DFT results

With r2SCAN+rVV10, we obtain for trigonal MoSe4Te2W2 (space group No. 156) a volume of the unit cell (Z = 1) of 206.1 Å³.
Calculations on hexagonal Mo2NSi3Ti3 (space group No. 193) with r2SCAN yield a volume of the unit cell (Z = 2) of 241.0 Å³ and a volume per atom of 13.39 Å³.
Calculations on tetragonal Al3PtRh2 (space group No. 123) with r2SCAN yield a volume of the unit cell (6 atoms) of 81.72 Å³.
With r2SCAN, we obtain for orthorhombic CdN2Si (space group No. 33) a volume of the unit cell (Z = 4) of 189.6 Å³.
Calculations on Cs6HgTl6Ge6 (space group R-3) with PBEsol yield a volume of the unit cell (hexagonal axes) of 2173 Å³ and a number of atoms in the cell of 57.
With r2SCAN+rVV10, we obtain for Rb2HfS4 (space group Pbca) a volume of the unit cell (Z = 8) of 1530 Å³.
With PBE, we obtain for monoclinic bismuth iron molybdate (space group No. 15) a volume of the unit cell of 1034 Å³ and a number of formula units Z of 4.
With rev-vdW-DF2, we obtain for monoclinic Ge3S2Se (space group No. 15) a volume of the unit cell (Z = 4) of 510.5 Å³.